Calculated properties

When monoclinic NH4NaPO3F·H2O (Pc) is calculated with r2SCAN and r2SCAN+rVV10 (remark: signs depend on the cell's orientation), the ionic contribution to the clamped EO tensor element r42 is -0.96 pm/V, the ionic contribution to the clamped EO tensor element r33 is 0.82 pm/V, the ionic contribution to the clamped EO tensor element r23 is -0.86 pm/V, the ionic contribution to the clamped EO tensor element r11 is -0.36 pm/V, the ionic contribution to the clamped EO tensor element r31 is -0.70 pm/V and the ionic contribution to the clamped EO tensor element r21 is 0.47 pm/V.
When Sr2InGaO5 (Cmc21) is calculated with r2SCAN (remark: signs depend on the cell's orientation), the ionic contribution to the clamped EO tensor element r23 is 0.94 pm/V, the ionic contribution to the clamped EO tensor element r33 is -0.91 pm/V, the ionic contribution to the clamped EO tensor element r42 is 0.32 pm/V, the ionic contribution to the clamped EO tensor element r51 is -0.42 pm/V and the ionic contribution to the clamped EO tensor element r13 is -0.24 pm/V.